Calculated properties

Within GAM, D022 WNi3 is found to have a conventional cell volume of 94.75 Å³ and a number of formula units Z of 2.
Within PET-OMat-S (machine-learned potential), WCoFe6 (Fmmm) is found to have a volume of the conventional unit cell (Z = 4) of 367.5 Å³.
MgAu2SnSe4 (C2/m) was studied in PBE, where its volume of the conventional unit cell (16 atoms) equals 389.1 Å³.
Within r²SCAN, LaAlSn (P3m1) is found to have a volume of the conventional unit cell of 81.69 Å³ and a number of formula units Z of 1.
Within r2SCAN+rVV10, In4TeSe5 (P2) is found to have a volume of the unit cell of 269.2 Å³, a number of atoms in the cell of 10 and a volume per atom of 26.92 Å³.
Al2NP (Amm2) was studied in vdW-DF-C09, where its cell volume V (8 atoms) equals 115.7 Å³ and its volume per atom equals 14.46 Å³.
Within PBEsol, Pd4NiAgSn2 (P4/nmm) is found to have a conventional cell volume of 247.8 Å³, a number of formula units Z of 2 and a volume per atom of 15.49 Å³.
Within r2SCAN+rVV10, NaMgScCl6 (P-31c) is found to have a unit cell volume (Z = 2) of 425.3 Å³.
LiSr2PdH6 (Fm-3m) was studied in r²SCAN, where its unit cell volume equals 454.8 Å³ and its number of atoms in the cell equals 40.
Within GFN1-xTB (tight binding), Ag is found to have a unit-cell volume of 75.62 Å³ and a number of atoms in the cell of 4.
NaBaFeF6 (P-31c) was studied in PBE+U, where its unit cell volume (Z = 2) equals 304.6 Å³ and its volume per atom equals 16.92 Å³.
Within LDA, VPtS2Se2 (C2/m) is found to have a cell volume V of 222.2 Å³ and a number of formula units Z of 2.
Within MACE-MPA-0 (machine-learned potential), TiMo7 (C2/m) is found to have a volume of the conventional unit cell of 252.2 Å³ and a number of atoms in the cell of 16.
Within PET-OMat-S (machine-learned potential), Ta4AuC2P (P-6m2) is found to have a cell volume V of 114.5 Å³ and a number of atoms in the cell of 8.
Within r²SCAN, ScTa2S4 (Imm2) is found to have a unit-cell volume of 257.2 Å³ and a number of atoms in the cell of 14.
InVO4 (I4_1/a) was studied in PET-OMAD-S+D3(BJ) (machine-learned potential), where its unit cell volume equals 257.1 Å³ and its number of formula units Z equals 4.